DFT results

1. K8SrCaW4ReO24As [#1]: HSE06 magnetic moment per atom 0.00 μ_B/atom
2. Cr2Ni9Cu [P4/mmm]: r²SCAN magnetic polarization J 0.29 T, electron spin polarisation at ε_F -42 %
3. Heusler SnPd2Er: r²SCAN Drude plasma frequency 4.76 eV, RMS Fermi velocity 6.19 ×10⁵ m/s, ρλ 14.1 ×10⁻¹⁶ Ω m²
4. In2Au4SbBi [#67]: rMS-RPBEl (remark: doubtful: it includes the strain energy of another functional's geometry) relative energy E_rel (reference: Fmmm ordering) 8.867 meV atom⁻¹
5. EuCs2P2O7 [#15]: r²SCAN volume per atom 17.4 Å^3/atom
6. Al2Ga2BAs5 [#160], under biaxial strain of +1.5% in the (10-10) plane: r2SCAN50 calculated band gap 2.97 eV
7. HoRbTe2 [#166]: HSE06 (remark: 4f levels left out) calculated lowest direct bandgap 2.94 eV, calculated band gap including spin-orbit coupling 1.65 eV, calculated minimum vertical band gap in the presence of SOC 2.58 eV
8. RhLaSi2 [#63]: r²SCAN phonon cutoff energy 44 meV